First-principles data

At the r2SCAN meta-GGA level, tetragonal BNi5Sn (P4/mmm) shows a magnetic moment of 0.05 μB/atom.
According to DFT (PBEsol), orthorhombic Al5Co2NiRhRu (Amm2) has a magnetic moment of 0.02 μB/atom.
At the rev-vdW-DF2 level, SnBi4Po7 (P-3m1) shows a magnetic moment of 0.00 μB/atom.
According to r2SCAN+U, triclinic Cu5O4 (P-1) has a magnetic moment of 0.00 μB/atom.